Computed values

Hf2N2O in I4/mmm was studied in PET-OMAD-S (machine-learned potential), where its lowest optical phonon at the zone centre (negative if imaginary) equals 165.7 cm⁻¹, its mean linear thermal expansion coefficient at 300 K equals 0.585 10⁻⁶/K, its mean Grüneisen parameter at 300 K equals 0.157, its heat capacity at constant pressure at 300 K equals 94.50 J/(mol K) and its entropy at 298.15 K equals 107.75 J/(mol K).